PdNiGe (P4/nmm, No. 129) by r2SCAN+rVV10 -> volume of the unit cell (Z = 2) 80.05 Å³, volume per atom 13.34 Å³
LiAlSe2 (I-42d) by PBEsol -> volume of the unit cell 366.4 Å³, number of formula units Z 4, volume per atom 22.90 Å³
BaPb4Se5 (Immm, No. 71) by HSE06 -> volume of the unit cell 614.7 Å³, number of formula units Z 2
YSc2Al3N6 (C2, No. 5) by PBEsol -> volume of the unit cell 249.8 Å³, number of atoms in the cell 24, volume per atom 10.41 Å³
TiNb2Br7 (I4/mmm, No. 139) by r2SCAN+D4 -> volume of the unit cell 1133 Å³, number of atoms in the cell 40, volume per atom 28.32 Å³
211 MAX phase vanadium aluminium carbide by PET-OMat-S (machine-learned potential) -> volume of the unit cell (Z = 2) 96.14 Å³
KMgAs (P4/nmm) by r²SCAN -> volume of the unit cell 160.0 Å³, number of atoms in the cell 6
CdAl2B6 (P6/mmm, No. 191) by r²SCAN -> volume of the unit cell 84.36 Å³, number of atoms in the cell 9, volume per atom 9.373 Å³
NiSb2 (Pnnm) by PET-OMat-S (machine-learned potential) -> volume of the unit cell (Z = 2) 128.9 Å³
ordered Si0.5Ge0.5 (I-4m2, No. 119) by r²SCAN -> volume of the unit cell (4 atoms) 67.57 Å³, volume per atom 16.89 Å³
ZrAuCu2 (Pmm2, No. 25) by PBEsol -> volume of the unit cell 61.24 Å³, number of atoms in the cell 4, volume per atom 15.31 Å³
Fe2CoZnN (P4/mmm, No. 123) by r²SCAN -> volume of the unit cell 53.70 Å³, number of atoms in the cell 5
SrLi2Se2 (I41/amd, No. 141) by SevenNet-0+D3(BJ) (machine-learned potential) -> volume of the unit cell (Z = 4) 488.9 Å³
CdHgZn2Te4 (I-4) by PET-OMAD-S (machine-learned potential) -> volume of the unit cell 496.2 Å³, number of formula units Z 2
cobalt monogermanide (P6/mmm, No. 191) by r²SCAN -> volume of the unit cell 80.76 Å³, number of formula units Z 3
TiCl2 (Fd-3m) by r2SCAN+U+rVV10 -> volume of the unit cell 1111 Å³, number of atoms in the cell 48
CaFe2Al2O7 (R-3c) by PBE+U -> volume of the unit cell (hexagonal axes) 1208 Å³, number of formula units Z 6
SrEu2HgSe4 (Cmmm, No. 65) by r2SCAN+rVV10 -> volume of the unit cell 449.1 Å³, number of atoms in the cell 16
NaCl-type indium(II) telluride by PBE -> volume of the unit cell 251.4 Å³, number of formula units Z 4
Fe2PdB2 (P4/mbm, No. 127) by PBEsol -> volume of the unit cell (10 atoms) 93.20 Å³
In4PSb3 (R3m) by HSE06 -> volume of the unit cell (hexagonal axes, 24 atoms) 783.1 Å³
HfRhCoGa (F-43m, No. 216) by PBEsol -> volume of the unit cell 227.1 Å³, number of formula units Z 4
YAuSn (P63mc) by r2SCAN+rVV10 -> volume of the unit cell (Z = 2) 139.1 Å³
rock-salt stannous selenide by r²SCAN -> volume of the unit cell (Z = 4) 217.0 Å³, volume per atom 27.12 Å³